First-principles data

According to r2SCAN+rVV10, Br8 Cd1 Hg2 Zn1 (space group No. 160) has a D<sub>calc</sub> of 6.00 g cm⁻³, an energy above the convex hull of competing phases of 34 meV per atom and an E<sub>coh</sub> of 2.11 eV atom⁻¹.
At the HSE level, C<sub>7</sub>H<sub>15</sub>ClN<sub>2</sub>O<sub>4</sub> (space group No. 1) shows a theoretical minimum direct band gap of 6.44 eV and a theoretical band gap including spin-orbit coupling of 6.35 eV.